{"compound": "BaCr₂O₄", "space_group": "Pmmn", "method": "r2SCAN+U", "m*_DOS (electrons) [m0]": 0.94, "effective DOS N_c (T = 300 K) [per cm³]": 2.3e+19, "separation between the lowest conduction band and the next one of the same spin [eV]": 0.08, "hole effective mass [m0]": 6.2, "density-of-states mass m_d* for holes [m0]": 9.6, "300 K effective density of valence-band states N_V [per cm³]": 7.4e+20}
{"compound": "LiTl₂RhBr₆", "space_group": "P3̄m1", "method": "r2SCAN+rVV10", "m*_DOS (electrons) [m0]": 2.7, "effective DOS N_c (T = 300 K) [per cm³]": 1.1e+20, "CB1–CB2 separation [eV]": 0.50, "hole effective mass [m0]": 2.1, "density-of-states mass m_d* for holes [m0]": 5.7, "300 K effective density of valence-band states N_V [per cm³]": 3.5e+20}
{"compound": "Tl₂Co(H₂P₂O₇)₂·2H₂O", "space_group": "P1̄", "method": "r2SCAN+U", "m*_DOS (electrons) [m0]": 13, "effective DOS N_c (T = 300 K) [per cm³]": 1.2e+21, "separation between the lowest conduction band and the next one of the same spin [eV]": 0.51, "ΔE from CBM to opposite-spin CBM [eV]": 0.64, "hole effective mass [m0]": 45, "density-of-states mass m_d* for holes [m0]": 11}
{"compound": "AgIn(BF₄)₂", "space_group": "P3̄", "method": "DFT-r2SCAN", "m*_DOS (electrons) [m0]": 0.79, "effective DOS N_c (T = 300 K) [per cm³]": 1.7e+19, "CB1–CB2 separation [eV]": 1.96, "density-of-states mass m_d* for holes [m0]": 40, "300 K effective density of valence-band states N_V [per cm³]": 6.3e+21, "energy offset between the first and second valence bands [eV]": 0.00}
{"compound": "C₁₅H₉ClN₄O", "space_group": "P1̄", "method": "r2SCAN+rVV10", "m*_DOS (electrons) [m0]": 12, "effective DOS N_c (T = 300 K) [per cm³]": 1.1e+21, "CB1–CB2 separation [eV]": 0.08, "hole effective mass [m0]": 2.9, "density-of-states mass m_d* for holes [m0]": 6.3, "300 K effective density of valence-band states N_V [per cm³]": 3.9e+20}
{"compound": "Tl₂MgVF₆", "space_group": "Fm3̄m", "method": "r2SCAN+U", "m*_DOS (electrons) [m0]": 0.65, "effective DOS N_c (T = 300 K) [per cm³]": 1.3e+19, "separation between the lowest conduction band and the next one of the same spin [eV]": 1.30, "ΔE from CBM to opposite-spin CBM [eV]": 0.12, "hole effective mass [m0]": 39, "density-of-states mass m_d* for holes [m0]": 32}
{"compound": "ordered MoTe₀.₅Se₁.₅", "space_group": "P3m1", "method": "r2SCAN+rVV10", "m*_DOS (electrons) [m0]": 2.2, "effective DOS N_c (T = 300 K) [per cm³]": 8.1e+19, "CB1–CB2 separation [eV]": 0.44, "hole effective mass [m0]": 1.4, "density-of-states mass m_d* for holes [m0]": 1.4, "300 K effective density of valence-band states N_V [per cm³]": 4.2e+19}
{"compound": "C₁₀H₁₄O₂", "space_group": "P2₁/c", "method": "r2SCAN+rVV10", "m*_DOS (electrons) [m0]": 2.3, "effective DOS N_c (T = 300 K) [per cm³]": 8.8e+19, "CB1–CB2 separation [eV]": 0.15, "hole effective mass [m0]": 7.5, "density-of-states mass m_d* for holes [m0]": 16, "300 K effective density of valence-band states N_V [per cm³]": 1.6e+21}
{"compound": "Li₄Sn₃S₈", "space_group": "R3̄m", "method": "DFT-r2SCAN", "m*_DOS (electrons) [m0]": 0.74, "effective DOS N_c (T = 300 K) [per cm³]": 1.6e+19, "CB1–CB2 separation [eV]": 0.00, "hole effective mass [m0]": 1.5, "density-of-states mass m_d* for holes [m0]": 6.6, "300 K effective density of valence-band states N_V [per cm³]": 4.2e+20}
{"compound": "ordered TaIrSn₀.₅Ge₀.₅", "space_group": "Pm", "method": "DFT-r2SCAN", "m*_DOS (electrons) [m0]": 0.49, "effective DOS N_c (T = 300 K) [per cm³]": 8.7e+18, "CB1–CB2 separation [eV]": 0.01, "hole effective mass [m0]": 0.82, "density-of-states mass m_d* for holes [m0]": 1.4, "300 K effective density of valence-band states N_V [per cm³]": 4.3e+19}
{"compound": "Mg₃IrO₆", "space_group": "R3̄", "method": "DFT-r2SCAN", "m*_DOS (electrons) [m0]": 4.9, "effective DOS N_c (T = 300 K) [per cm³]": 2.7e+20, "separation between the lowest conduction band and the next one of the same spin [eV]": 0.00, "ΔE from CBM to opposite-spin CBM [eV]": 0.15, "hole effective mass [m0]": 3.2, "density-of-states mass m_d* for holes [m0]": 8.0}
{"compound": "ordered Ba₀.₅Ca₀.₅Te", "space_group": "I4₁/amd", "method": "r2SCAN+rVV10", "m*_DOS (electrons) [m0]": 0.71, "effective DOS N_c (T = 300 K) [per cm³]": 1.5e+19, "CB1–CB2 separation [eV]": 0.00, "hole effective mass [m0]": 0.60, "density-of-states mass m_d* for holes [m0]": 1.1, "300 K effective density of valence-band states N_V [per cm³]": 2.8e+19}